Simulation summary

r2SCAN meta-GGA gives Zr₄FeAl₂ (No. 65) a density of 5.86 g cm⁻³, a signed distance to the hull of all other phases (positive above) of 88 meV/atom, a cohesive energy of 5.24 eV/atom and a density of states at the Fermi level of 0.81 per eV per atom.